At the DFT (r2SCAN) level, rhombohedral InAlPSb (R3m) shows a unit-cell volume (hexagonal axes) of 659.7 Å³, a number of formula units Z of 6 and a volume per atom of 27.49 Å³.

According to PET-OMAD-S+D3(BJ) (machine-learned potential), monoclinic Bi2BrI5 (Cm) has a volume of the unit cell (16 atoms) of 592.1 Å³.

According to DFT (r2SCAN), rhombohedral Ba4N2BrI (R-3m) has a volume of the unit cell (hexagonal axes) of 734.4 Å³, a number of formula units Z of 3 and a volume per atom of 30.60 Å³.

At the DFT (LDA) level, cubic HgPt3Al8 (Pm-3m) shows a unit-cell volume of 209.5 Å³ and a number of atoms in the cell of 12.

At the LAK level, tetragonal CaZn4 (I4/mmm) shows a conventional cell volume of 194.9 Å³ and a number of atoms in the cell of 10.

At the DFT (r2SCAN) level, rhombohedral PdPt2Ag (R-3m) shows a conventional cell volume (hexagonal axes, 12 atoms) of 186.8 Å³.

At the rigid-ion Morse (force field) level, cubic SnO2 (Fd-3m) shows a unit cell volume (24 atoms) of 695.5 Å³.

At the DFT-PBE level, Zr3TiSiAl3 (Pm) shows a cell volume (Z = 1) of 145.2 Å³.

At the rev-vdW-DF2 level, PtIrGeSi (Pm) shows a conventional cell volume (8 atoms) of 125.2 Å³ and a volume per atom of 15.65 Å³.

At the rev-vdW-DF2 level, Ag4SeF2 (I4/mmm) shows a volume of the conventional unit cell of 292.2 Å³, a number of formula units Z of 2 and a volume per atom of 20.87 Å³.

At the PET-OMAD-S (machine-learned potential) level, vacancy-ordered double perovskite Cs2PbCl6 shows a volume of the unit cell (36 atoms) of 1134 Å³.

At the r2SCAN+SOC level, orthorhombic RuRh (Pmmn) shows a unit cell volume (4 atoms) of 54.46 Å³.